Computed values

According to r²SCAN + spin-orbit coupling, zirconium(IV) sulfide (ZrS2) (space group R-3m) (remark: The undoped crystal's own electrons and holes change the coefficient by 10 μV/K or more up to 10¹⁸ per cm³ at 900 K, and the second set's often at heavier doping and lower temperature too. Those values hang on the gap, and on giving electrons and holes the same relaxation time. r2SCAN usually makes a gap too narrow. HSE06 gives these bands a gap of 1.62 eV) has an electrical conductivity per relaxation time σ/τ of the undoped material at 600 K of 0.00025 ×10¹⁸ per Ω m s and an electrical conductivity per relaxation time σ/τ of the undoped material at 900 K of 0.016 ×10¹⁸ per Ω m s.
At the r²SCAN + spin-orbit coupling level, Cl2Hg3O2 (space group P2_1/c) (remark: The undoped crystal's own electrons and holes change the coefficient by 10 μV/K or more up to 10¹⁹ per cm³ at 600 K and up to 10²⁰ at 900 K, and the second set's often at heavier doping and lower temperature too. Those values, of which some even have their sign reversed, hang on the gap, and on giving electrons and holes the same relaxation time. r2SCAN usually makes a gap too narrow. HSE06 gives these bands a gap of 1.29 eV) shows a largest principal value of the undoped σ/τ tensor at 300 K of 0.00015 ×10¹⁸ per Ω m s, a largest principal value of the undoped σ/τ tensor at 600 K of 0.070 ×10¹⁸ per Ω m s, a largest principal value of the undoped σ/τ tensor at 900 K of 0.67 ×10¹⁸ per Ω m s, an undoped σ/τ along the second-best conducting axis at 300 K of 0.00012 ×10¹⁸ per Ω m s, an undoped σ/τ along the second-best conducting axis at 600 K of 0.056 ×10¹⁸ per Ω m s and an undoped σ/τ along the second-best conducting axis at 900 K of 0.55 ×10¹⁸ per Ω m s.
At the r²SCAN + spin-orbit coupling level, AgTe2Y (space group P-42_1m) (remark: The undoped crystal's own electrons and holes change the coefficient by 10 μV/K or more up to 10¹⁸ per cm³ at 900 K, and the second set's often at heavier doping and lower temperature too. Those values hang on the gap, and on giving electrons and holes the same relaxation time. r2SCAN usually makes a gap too narrow. HSE06 gives these bands a gap of 1.38 eV) shows an intrinsic a-axis conductivity per unit relaxation time (σa/τ) at T = 600 K of 0.00014 ×10¹⁸ per Ω m s, an intrinsic a-axis conductivity per unit relaxation time (σa/τ) at T = 900 K of 0.0089 ×10¹⁸ per Ω m s, a σcc/τ at zero doping and T = 600 K of 0.00020 ×10¹⁸ per Ω m s and a σcc/τ at zero doping and T = 900 K of 0.014 ×10¹⁸ per Ω m s.
According to r²SCAN + spin-orbit coupling, Se2Te (space group C2) (remark: The undoped crystal's own electrons and holes change the coefficient by 10 μV/K or more up to 10¹⁹ per cm³ at 900 K, and the second set's often at heavier doping and lower temperature too. Those values hang on the gap, and on giving electrons and holes the same relaxation time. r2SCAN usually makes a gap too narrow. HSE06 gives these bands a gap of 1.05 eV) has an electrical conductivity per relaxation time σ/τ of the undoped material at 600 K of 0.0099 ×10¹⁸ per Ω m s and an electrical conductivity per relaxation time σ/τ of the undoped material at 900 K of 0.19 ×10¹⁸ per Ω m s.
According to HSE06 + spin-orbit coupling, Ag2GeSiTe4 (space group Fmm2) has a σcc/τ at zero doping and T = 300 K of 0.00024 ×10¹⁸ per Ω m s, a σcc/τ at zero doping and T = 600 K of 0.036 ×10¹⁸ per Ω m s and a σcc/τ at zero doping and T = 900 K of 0.24 ×10¹⁸ per Ω m s.
According to r²SCAN + spin-orbit coupling, Cu2GaAlTe4 (space group I-4) (remark: The undoped crystal's own electrons and holes change the coefficient by 10 μV/K or more up to 10¹⁸ per cm³ at 900 K, and the second set's often at heavier doping and lower temperature too. Those values hang on the gap, and on giving electrons and holes the same relaxation time. r2SCAN usually makes a gap too narrow. HSE06 gives these bands a gap of 1.39 eV) has an electrical conductivity per relaxation time σ/τ of the undoped material at 600 K of 0.0014 ×10¹⁸ per Ω m s and an electrical conductivity per relaxation time σ/τ of the undoped material at 900 K of 0.040 ×10¹⁸ per Ω m s.
At the r²SCAN + spin-orbit coupling level, FeNbP (space group Pnma) (remark: The undoped crystal's own electrons and holes change the coefficient by 10 μV/K or more up to 10²¹ per cm³ at 300 K, up to 10²¹ at 600 K and up to 10²¹ at 900 K, and the second set's often at heavier doping and lower temperature too. Those values, of which some even have their sign reversed, hang on the overlap, and on giving electrons and holes the same relaxation time. r2SCAN can close a real gap) shows an electrical conductivity per relaxation time σ/τ of the undoped material at 300 K of 66 ×10¹⁸ per Ω m s, an electrical conductivity per relaxation time σ/τ of the undoped material at 600 K of 65 ×10¹⁸ per Ω m s and an electrical conductivity per relaxation time σ/τ of the undoped material at 900 K of 67 ×10¹⁸ per Ω m s.
According to r²SCAN + spin-orbit coupling, InKTe2 (space group I4/mcm) (remark: The undoped crystal's own electrons and holes change the coefficient by 10 μV/K or more up to 10¹⁸ per cm³ at 900 K, and the second set's often at heavier doping and lower temperature too. Those values hang on the gap, and on giving electrons and holes the same relaxation time. r2SCAN usually makes a gap too narrow. HSE06 gives these bands a gap of 1.58 eV) has an electrical conductivity per relaxation time σ/τ of the undoped material at 900 K of 0.0048 ×10¹⁸ per Ω m s.
According to HSE06 + spin-orbit coupling, zinc tetraphosphide (ZnP4) (space group P4_12_12) has an electrical conductivity per relaxation time σ/τ of the undoped material at 900 K of 0.0014 ×10¹⁸ per Ω m s.
According to HSE06 + spin-orbit coupling, chromium diphosphide (CrP2) (space group C2/m) has a largest principal value of the undoped σ/τ tensor at 300 K of 140 ×10¹⁸ per Ω m s, a largest principal value of the undoped σ/τ tensor at 600 K of 140 ×10¹⁸ per Ω m s, a largest principal value of the undoped σ/τ tensor at 900 K of 140 ×10¹⁸ per Ω m s, an undoped σ/τ along the second-best conducting axis at 300 K of 52 ×10¹⁸ per Ω m s, an undoped σ/τ along the second-best conducting axis at 600 K of 52 ×10¹⁸ per Ω m s and an undoped σ/τ along the second-best conducting axis at 900 K of 52 ×10¹⁸ per Ω m s.
According to r²SCAN + spin-orbit coupling, CaAl2Si2-type As2BaCd2 (remark: The undoped crystal's own electrons and holes change the coefficient by 10 μV/K or more up to 10¹⁹ per cm³ at 900 K, and the second set's often at heavier doping and lower temperature too. Those values hang on the gap, and on giving electrons and holes the same relaxation time. r2SCAN usually makes a gap too narrow. HSE06 gives these bands a gap of 0.88 eV) has an electrical conductivity per relaxation time σ/τ of the undoped material at 600 K of 0.0075 ×10¹⁸ per Ω m s and an electrical conductivity per relaxation time σ/τ of the undoped material at 900 K of 0.12 ×10¹⁸ per Ω m s.
At the r²SCAN + spin-orbit coupling level, GaSb3SnZn (space group Imm2) (remark: The undoped crystal's own electrons and holes change the coefficient by 10 μV/K or more up to 10¹⁹ per cm³ at 300 K, up to 10²⁰ at 600 K and up to 10²⁰ at 900 K, and the second set's often at heavier doping and lower temperature too. Those values, of which some even have their sign reversed, hang on the gap, and on giving electrons and holes the same relaxation time. r2SCAN can close a real gap) shows an intrinsic a-axis conductivity per unit relaxation time (σa/τ) at T = 300 K of 0.73 ×10¹⁸ per Ω m s, an intrinsic a-axis conductivity per unit relaxation time (σa/τ) at T = 600 K of 3.2 ×10¹⁸ per Ω m s, an intrinsic a-axis conductivity per unit relaxation time (σa/τ) at T = 900 K of 7.2 ×10¹⁸ per Ω m s, an undoped electrical conductivity over relaxation time along the b axis at 300 K of 1.1 ×10¹⁸ per Ω m s, an undoped electrical conductivity over relaxation time along the b axis at 600 K of 4.3 ×10¹⁸ per Ω m s and an undoped electrical conductivity over relaxation time along the b axis at 900 K of 8.9 ×10¹⁸ per Ω m s.
According to r²SCAN + spin-orbit coupling, KMo3Se3 (space group P6_3/m) (remark: The undoped crystal's own electrons and holes change the coefficient by 10 μV/K or more up to 10²⁰ per cm³ at 300 K, up to 10²⁰ at 600 K and up to 10²⁰ at 900 K, and the second set's often at heavier doping and lower temperature too. Those values, of which some even have their sign reversed, hang on the overlap, and on giving electrons and holes the same relaxation time. r2SCAN can close a real gap. HSE06 gives these bands no gap) has an intrinsic a-axis conductivity per unit relaxation time (σa/τ) at T = 300 K of 0.038 ×10¹⁸ per Ω m s, an intrinsic a-axis conductivity per unit relaxation time (σa/τ) at T = 600 K of 0.044 ×10¹⁸ per Ω m s, an intrinsic a-axis conductivity per unit relaxation time (σa/τ) at T = 900 K of 0.076 ×10¹⁸ per Ω m s, a σcc/τ at zero doping and T = 300 K of 170 ×10¹⁸ per Ω m s, a σcc/τ at zero doping and T = 600 K of 200 ×10¹⁸ per Ω m s and a σcc/τ at zero doping and T = 900 K of 200 ×10¹⁸ per Ω m s.
According to r²SCAN + spin-orbit coupling, CuPSe (space group Pnma) (remark: The undoped crystal's own electrons and holes change the coefficient by 10 μV/K or more up to 10²¹ per cm³ at 300 K, up to 10²¹ at 600 K and up to 10²¹ at 900 K, and the second set's often at heavier doping and lower temperature too. Those values, of which some even have their sign reversed, hang on the overlap, and on giving electrons and holes the same relaxation time. r2SCAN can close a real gap) has a σcc/τ at zero doping and T = 300 K of 26 ×10¹⁸ per Ω m s, a σcc/τ at zero doping and T = 600 K of 27 ×10¹⁸ per Ω m s and a σcc/τ at zero doping and T = 900 K of 29 ×10¹⁸ per Ω m s.
According to r²SCAN + spin-orbit coupling, PtS5Ta (space group Cmcm) (remark: The undoped crystal's own electrons and holes change the coefficient by 10 μV/K or more up to 10²⁰ per cm³ at 300 K, up to 10²¹ at 600 K and up to 10²¹ at 900 K, and the second set's often at heavier doping and lower temperature too. Those values hang on the overlap, and on giving electrons and holes the same relaxation time. r2SCAN can close a real gap. HSE06 gives these bands no gap) has an intrinsic a-axis conductivity per unit relaxation time (σa/τ) at T = 300 K of 200 ×10¹⁸ per Ω m s, an intrinsic a-axis conductivity per unit relaxation time (σa/τ) at T = 600 K of 200 ×10¹⁸ per Ω m s, an intrinsic a-axis conductivity per unit relaxation time (σa/τ) at T = 900 K of 210 ×10¹⁸ per Ω m s, an undoped electrical conductivity over relaxation time along the b axis at 300 K of 5.2 ×10¹⁸ per Ω m s, an undoped electrical conductivity over relaxation time along the b axis at 600 K of 5.8 ×10¹⁸ per Ω m s and an undoped electrical conductivity over relaxation time along the b axis at 900 K of 6.3 ×10¹⁸ per Ω m s.
According to HSE06 + spin-orbit coupling, Ge3Te2Se (space group P-3m1) has an intrinsic a-axis conductivity per unit relaxation time (σa/τ) at T = 600 K of 0.41 ×10¹⁸ per Ω m s, an intrinsic a-axis conductivity per unit relaxation time (σa/τ) at T = 900 K of 2.6 ×10¹⁸ per Ω m s and a σcc/τ at zero doping and T = 900 K of 2.4 ×10¹⁸ per Ω m s.